At the PBE level, TiAl3-type InPd₃ [I4/mmm] shows a unit cell volume (Z = 2) of 131.7 Å³.